DFT results

LaGeSb (#63) was studied in r²SCAN+rVV10, where its unit cell volume equals 324.1 Å³, its number of atoms in the cell equals 12 and its volume per atom equals 27.01 Å³.

ZrK<sub>2</sub>Cl<sub>2</sub>I<sub>4</sub> (#12) was studied in r²SCAN+D3(BJ)-ATM, where its unit cell volume equals 658.2 Å³, its number of formula units Z equals 2 and its volume per atom equals 36.57 Å³.

Within BEEF-vdW, rutile (TiO<sub>2</sub>) is found to have a unit cell volume (6 atoms) of 64.38 Å³ and a volume per atom of 10.73 Å³.

Cd2Hg2Zn4SeS7 (Pm) was studied in r2SCAN, where its volume of the conventional unit cell (16 atoms) equals 367.1 Å³.

Ca<sub>5</sub>SrSeTe<sub>5</sub> (#8) was studied in PBEsol, where its unit-cell volume (24 atoms) equals 744.4 Å³.

Zn<sub>3</sub>HgS<sub>4</sub> (#156) was studied in PET-OMAD-S (machine-learned potential), where its unit cell volume equals 165.0 Å³ and its number of atoms in the cell equals 8.

Within PET-OMat-S (machine-learned potential), Ga<sub>2</sub>In<sub>3</sub>N<sub>4</sub>As (#119) is found to have a conventional cell volume of 325.8 Å³ and a number of atoms in the cell of 20.

Ba<sub>2</sub>VO(PO<sub>4</sub>)<sub>2</sub>·H<sub>2</sub>O (#8) was studied in r²SCAN+U, where its volume of the unit cell (Z = 2) equals 437.9 Å³ and its volume per atom equals 12.88 Å³.

VS<sub>3</sub> (#63) was studied in r²SCAN+D3(BJ) (remark: not the ground state; doubtful: a missing or small moment may come from starting with too little spin, or none), where its cell volume (Z = 4) equals 274.5 Å³.

Within HSE06, IrFeV<sub>4</sub>Ta<sub>2</sub> (#6) is found to have a unit-cell volume of 112.1 Å³ and a number of formula units Z of 1.

Within SCAN, TaPtGa (F-43m) is found to have a volume of the conventional unit cell of 212.0 Å³ and a number of atoms in the cell of 12.

W2C (Pnnm) was studied in r²SCAN+D3(BJ)+SOC, where its conventional cell volume equals 73.84 Å³ and its number of atoms in the cell equals 6.